Simulation summary

formula & space group & functional & result \\
\hline
LaAuTe$_{2}$ & Pbcm, #57 & r2SCAN+rVV10 & La RMS displacement per axis at 0 K 0.039 Å; Au RMS displacement per axis at 0 K 0.043 Å; Te RMS displacement per axis at 0 K 0.039 Å \\
cuspidine (Ca$_{4}$Si$_{2}$O$_{7}$F$_{2}$) & - & r2SCAN meta-GGA & Ca RMS displacement per axis at 0 K 0.048 Å; Si RMS displacement per axis at 0 K 0.042 Å; O RMS displacement per axis at 0 K 0.061 Å; F RMS displacement per axis at 0 K 0.061 Å \\
Li2O & Pnma & r2SCAN meta-GGA & Li RMS displacement per axis at 0 K 0.082 Å; O RMS displacement per axis at 0 K 0.058 Å \\
monoclinic aluminum niobate & - & r2SCAN meta-GGA & Al RMS displacement per axis at 0 K 0.043 Å; Nb RMS displacement per axis at 0 K 0.030 Å; O RMS displacement per axis at 0 K 0.054 Å \\
EuIrGe2 & Cmcm & r2SCAN meta-GGA & Eu RMS displacement per axis at 0 K 0.037 Å; Ir RMS displacement per axis at 0 K 0.032 Å; Ge RMS displacement per axis at 0 K 0.043 Å \\
Ca$_{5}$Sb$_{3}$F & I4/mcm, #140 & r2SCAN+rVV10 & Ca RMS displacement per axis at 0 K 0.056 Å; Sb RMS displacement per axis at 0 K 0.040 Å; F RMS displacement per axis at 0 K 0.063 Å \\
Ti$_{4}$CoBi$_{2}$ & I4/mcm, #140 & r2SCAN meta-GGA & Ti RMS displacement per axis at 0 K 0.045 Å; Co RMS displacement per axis at 0 K 0.046 Å; Bi RMS displacement per axis at 0 K 0.033 Å \\
Zr5Ga2C3 & R-3m & r2SCAN meta-GGA & Zr RMS displacement per axis at 0 K 0.032 Å; Ga RMS displacement per axis at 0 K 0.053 Å; C RMS displacement per axis at 0 K 0.053 Å \\